Simulation summary

When Hf$_{3}$Ni$_{12}$Zn in P4/mmm, no. 123 is calculated with r²SCAN + spin-orbit coupling, the spin magnetisation is 0.07 T.
We ran r²SCAN + spin-orbit coupling on Cr$_{2}$Ru$_{3}$Ir$_{3}$ in Pm, no. 6 and found that its spin magnetisation is 0.18 T.
We ran r²SCAN + spin-orbit coupling on Ta$_{2}$MoCo in P4/mmm, no. 123 and found that its spin magnetisation is 0.23 T.
When NbVFe$_{2}$ in P4/mmm, no. 123 is calculated with r²SCAN + spin-orbit coupling, the spin magnetisation is 0.52 T.
We ran r²SCAN + spin-orbit coupling on Co$_{4}$Pd$_{2}$Pt in Cmmm, no. 65 and found that its spin magnetisation is 1.12 T.
We ran r²SCAN + spin-orbit coupling on LiBaVF$_{6}$ in C2, no. 5 and found that its spin magnetisation is 0.17 T.
We ran r²SCAN + spin-orbit coupling on Ni$_{7}$Pt$_{5}$ in C222, no. 21 and found that its spin magnetisation is 0.52 T.
We ran r²SCAN + spin-orbit coupling on YCrOTe2 in C2/m and found that its spin magnetisation is 0.34 T.